PBEsol run on Lu3PdNi2 (P4/mmm), -2% biaxial strain in the (100) plane finished: volume = 18 Å³/atom
HSE06 + SOC run on FeSi4P4 (P1, triclinic), conduction-band electrons finished: Seebeck coefficient at 900 K (doping 1e+18 per cm³) = -650 μV/K, Seebeck coefficient at 900 K (doping 1e+19 per cm³) = -452 μV/K, Seebeck coefficient at 900 K (doping 1e+20 per cm³) = -262 μV/K, Seebeck coefficient at 900 K (doping 1e+21 per cm³) = -109 μV/K
r²SCAN run on PtRuMnHf (F-43m, cubic) finished: permittivity at 633 nm (ε1) = 4.0, permittivity at 633 nm (ε2) = 18
HSE06 run on α-quartz GeO2 (P3121), Hf on Ge's site next to a vacancy of Ge (remark: Hf_Ge–v_Ge(-4) may not be converged) finished: net spin moment (charge -4) = 0 μB
PBEsol run on FeMn3Nb12 (Fm-3, cubic) finished: density = 8.71 g/cm³, energy above competing phases = 82 meV/atom, states at Fermi level = 0.89 per eV per atom
B1WC run on Ga7AlSe8 (P3m1) finished: calculated smallest direct gap = 1.862 eV
HSE06 run on NH4BF4 (Pnma) finished: calculated least direct gap = 10.31 eV, calculated band gap with spin-orbit coupling = 10.30 eV
r²SCAN+rVV10 run on BaGeSiS4 (P21/m, monoclinic), at T = 600 K finished: cubic forces at classical thermal displacements percent of harmonic = 24, four phonon percent of heat carrying phonons scattering = 14, tunnelling percent of conductivity = 17
r²SCAN run on HfMgN2 (I41/amd, tetragonal), at T = 600 K finished: lattice thermal conductivity within one 100 nm grain (a) = 3.9 W/(m K), lattice thermal conductivity within one 100 nm grain (b) = 3.9 W/(m K), lattice thermal conductivity within one 100 nm grain (c) = 3.3 W/(m K)
r²SCAN run on SmCoAsO (P4/nmm) finished: bulk modulus = 107 GPa
r²SCAN run on BiPt2Er5 (I4/mcm, tetragonal) finished: mean Bader charge (Er) = 1.36 e, mean Bader charge (Pt) = -2.41 e, mean Bader charge (Bi) = -1.97 e
r²SCAN+rVV10 with HSE06 band edges run on PaRbS3 (Pm-3m, cubic), missing Pa atom finished: zero phonon line (hole capture at charge -2) = 1.21 eV, classical barrier to nonradiative capture (hole capture at charge -2) = 0.00 eV
r²SCAN+U+rVV10 shifted to the HSE06 gap run on VTl2Br4F2 (I4/mmm, tetragonal) finished: calculated onset above band gap = 0.30 eV, onset of direct absorption at 10 per μm = 3.62 eV, direct absorption at 589 nm = 0.19 per μm, efficiency of an ideal solar cell 0.5 μm thick by direct absorption = 14.0 %
r²SCAN run on Ca12MgCu6 (Im-3) finished: colour CIELAB (L*) = 87, colour CIELAB (a*) = -4, colour CIELAB (b*) = 12, colour CIELAB (C*) = 13
r²SCAN run on Zn3Au4MgSr2 (P-4m2, tetragonal) finished: field gradient Vzz (Sr) = 1.39 ×10²¹ V/m², field gradient's asymmetry (Sr) = 0.06, quadrupole coupling size (Sr) = 10.3 MHz, highest NQR line (Sr) = 1.71 MHz, field gradient Vzz (Mg) = 0.23 ×10²¹ V/m², field gradient's asymmetry (Mg) = 0.00
r²SCAN run on TiRhMnTe4 (P1, triclinic) finished: calculated band gap = 0.0 eV
r²SCAN+rVV10 run on SnMgCaAs2 (Cmc21, orthorhombic) finished: elastic constant (C11) = 99.0 GPa, elastic constant (C12) = 28.4 GPa, elastic constant (C13) = 20.7 GPa, elastic constant (C22) = 66.5 GPa, elastic constant (C23) = 31.8 GPa, elastic constant (C33) = 72.1 GPa
r²SCAN run on Mn9Si7N16 (P-4, tetragonal) finished: volume = 11 Å³/atom
r²SCAN run on Zn6MnMg (Pmm2, orthorhombic) finished: log moment slope with log volume = 0.45, hydrostatic bulk modulus = 76.4 GPa
r²SCAN run on Pd5YCaAs2 (P4/mmm, tetragonal) finished: nearest neighbours (Pd–As) = 2.44 Å, nearest neighbours (Ca–Pd) = 2.93 Å, nearest neighbours (Pd–Pd) = 2.93 Å, nearest neighbours (Y–Pd) = 3.21 Å
r²SCAN run on PtMnAgO6 (C2/c, monoclinic) finished: volume = 11 Å³/atom
r²SCAN+rVV10 and r²SCAN run on AlLaTe2 (Pm, monoclinic) finished: largest longitudinal e = 0.60 C/m², largest longitudinal d = 12.3 pC/N, largest shear d = 17.4 pC/N, size of hydrostatic d = 3.2 pC/N, largest longitudinal g = 63.7 mV m/N, largest thickness coupling k2 = 2.4 %
r²SCAN run on MgAg2GeO4 (Pc, monoclinic) finished: calculated band gap = 1.0 eV
PBEsol run on pyrite platinum dinitride finished: lowest optical phonon at the zone centre (negative if imaginary) = 179.3 cm⁻¹, mean lattice thermal conductivity at 300 K = 260.6 W/(m K), mean lattice thermal conductivity at 300 K with a single isotope of each element = 285.2 W/(m K)